DFT results

CaZn₂Sc₁₁S₁₀ (calcium zinc scandium sulfide) (P4/nmm, no. 129) | r2SCAN meta-GGA | volume of the unit cell (Z = 2): 887.0 Å³